| Compound | Symmetry | Functional | D(EF) [per eV per atom] |
|---|---|---|---|
| Pt9TaZn2 | P4/mmm | r2SCAN | 0.67 |